DFT results

At the r2SCAN+rVV10 level, orthorhombic ZnSrSb2 (#62) shows a convex hull distance ΔE_hull of 0.0 meV atom⁻¹, an atomisation energy per atom of 3.00 eV atom⁻¹, a density of states at the Fermi level of 0.05 per eV per atom, a bare linear specific-heat coefficient γb of 0.44 mJ/(mol K²), a crystal density of 5.97 g/cm^3 and a formation energy with SOC of -0.690 eV atom⁻¹.
According to PBEsol+DMFT, trigonal Ti3VS4Te4 (#156) has a linear specific heat coefficient γ of 15.20 mJ/(mol K²).
According to r²SCAN, ScFeAl (Imma) has a convex hull distance ΔE_hull of 4 meV atom⁻¹, an atomisation energy per atom of 4.46 eV atom⁻¹, a density of states at the Fermi level of 0.69 per eV per atom, a bare linear specific-heat coefficient γb of 4.86 mJ/(mol K²) and a crystal density of 4.37 g/cm^3.
According to r²SCAN, α-tungsten has a λ of 0.26, a critical temperature for superconductivity of 0.00 K, an anisotropic Tc of 0.00 K, an electronic heat capacity coefficient renormalised by electron-phonon coupling of 1.1 mJ/(K² mol of formula units), a DOS at EF summed over both spin channels of 0.37 per eV per atom and a free-carrier plasma frequency of 7.5 eV. As measured, it has an electron–phonon coupling constant of 0.25 (bcc), a superconducting temperature of 0.015 K (bcc), a Sommerfeld coefficient of 0.9 mJ/(mol K²) (bcc) and a plasma energy of 6.4 eV.
According to PBEsol+DMFT, hexagonal MoCoAs2 (#194) has a linear specific heat coefficient γ of 6.380 mJ/(mol K²).
At the r²SCAN level, W2CoPt (I4/mmm) shows a convex hull distance ΔE_hull of 104 meV atom⁻¹, an atomisation energy per atom of 6.61 eV atom⁻¹, a density of states at the Fermi level of 0.58 per eV per atom, a bare linear specific-heat coefficient γb of 5.44 mJ/(mol K²), a crystal density of 18.08 g/cm^3 and a formation energy with SOC of -0.016 eV atom⁻¹.
At the r²SCAN level, orthorhombic ZnRhNiCa2 (#44) shows a convex hull distance ΔE_hull of 0.0 meV atom⁻¹, an atomisation energy per atom of 3.51 eV atom⁻¹, a density of states at the Fermi level of 0.42 per eV per atom, a bare linear specific-heat coefficient γb of 4.95 mJ/(mol K²) and a crystal density of 5.24 g/cm^3.
According to r²SCAN, Sr2NCl (R-3m) has a CV at 50 K of 27.6 J/(mol K), a CV at 100 K of 60.8 J/(mol K), a CV at 200 K of 85.2 J/(mol K), a CV at 298 K of 92.4 J/(mol K), a CV at 600 K of 97.6 J/(mol K) and a CV at 1000 K of 99.2 J/(mol K).
At the r²SCAN level, pure Cu2Sb shows a reaction volume change ΔV/V0 (elements → compound) of -11.1 %, an energy of formation ΔEf of 8.58 kJ/mol and a ΔE vs. competing phases of 8.7 kJ/mol.
According to PBEsol+DMFT, trigonal Al2MoTi5C4 (#164) has a linear specific heat coefficient γ of 10.04 mJ/(mol K²).
According to r²SCAN, tetragonal Co8V (#139) has a convex hull distance ΔE_hull of 44 meV atom⁻¹, an atomisation energy per atom of 4.71 eV atom⁻¹, a density of states at the Fermi level of 0.64 per eV per atom, a bare linear specific-heat coefficient γb of 13.59 mJ/(mol K²) and a crystal density of 8.74 g/cm^3.
According to r²SCAN, orthorhombic Al6Cu6Hf (#71) has a convex hull distance ΔE_hull of 0.0 meV atom⁻¹, an atomisation energy per atom of 4.28 eV atom⁻¹, a density of states at the Fermi level of 0.30 per eV per atom, a bare linear specific-heat coefficient γb of 9.1 mJ/(mol K²), a crystal density of 6.71 g/cm^3 and a formation energy with SOC of -0.339 eV atom⁻¹.
At the PBEsol+DMFT level, tetragonal AlMn2Ge (#107) shows a linear specific heat coefficient γ of 10.660 mJ/(mol K²).
At the r²SCAN level, orthorhombic Al3ZnY4 (#44) shows a convex hull distance ΔE_hull of 24 meV atom⁻¹, an atomisation energy per atom of 4.02 eV atom⁻¹, a density of states at the Fermi level of 0.67 per eV per atom, a bare linear specific-heat coefficient γb of 12.64 mJ/(mol K²) and a crystal density of 4.17 g/cm^3.
At the r²SCAN level, rhombohedral Co2La5B6 (#166) shows a convex hull distance ΔE_hull of 16 meV atom⁻¹, an atomisation energy per atom of 5.49 eV atom⁻¹, a density of states at the Fermi level of 0.43 per eV per atom, a bare linear specific-heat coefficient γb of 13.1 mJ/(mol K²) and a crystal density of 6.58 g/cm^3.
At the r2SCAN+rVV10 level, RbReCl6 (R-3) shows a convex hull distance ΔE_hull of 9 meV atom⁻¹, an atomisation energy per atom of 3.37 eV atom⁻¹, a density of states at the Fermi level of 0.42 per eV per atom, a bare linear specific-heat coefficient γb of 7.92 mJ/(mol K²), a crystal density of 3.93 g/cm^3 and a formation energy with SOC of -1.284 eV atom⁻¹.